We ran r2SCAN + SOC on Co3Ni12Al in P4/mmm and found that its total spin magnetisation (μ₀M_spin) is 0.94 T.